GGA-PBEsol gives Na<sub>8</sub>Mo<sub>2</sub>N<sub>4</sub>SO<sub>3</sub> [P1, triclinic] (at 5 GPa) a calculated energy gap of 2.39 eV.

vdW-DF2 gives Tl<sub>2</sub>O [R-3m, rhombohedral] a calculated energy gap of 0.66 eV.

OFR2 predicts that Nb<sub>3</sub>Pd [Pm-3n, cubic] has a calculated energy gap of 0.00 eV.

r²SCAN gives Ti<sub>3</sub>Ir<sub>4</sub>Al<sub>8</sub> [Fm-3m, cubic] a calculated energy gap of 0.00 eV.

HSE12s predicts that La<sub>3</sub>P<sub>2</sub>S [P-3m1, trigonal] has a calculated energy gap of 0.00 eV.

HSE06 predicts that MgHg<sub>5</sub>ZnTe<sub>7</sub> [R3m, rhombohedral] has a calculated energy gap of 0.40 eV.

HSE06 predicts that BaAl<sub>2</sub>TiO<sub>6</sub> [R-3, rhombohedral] has a calculated energy gap of 5.07 eV.

r2SCAN+rVV10 gives Cs<sub>2</sub>TlSb [P2<sub>1</sub>/m, monoclinic] a calculated energy gap of 0.55 eV.

HSE06 predicts that ordered Hg<sub>0.25</sub>Cd<sub>0.75</sub>Se [P-4m2, tetragonal] has a calculated energy gap of 1.04 eV.

HSE06 predicts that Rb<sub>2</sub>Hg<sub>2</sub>IrO<sub>6</sub> [P-1, triclinic] has a calculated energy gap of 1.93 eV.

LDA gives RuCuAl [P4/nmm, tetragonal] a calculated energy gap of 0.00 eV.

r²SCAN gives VCrRh [P4/nmm, tetragonal] a calculated energy gap of 0.00 eV.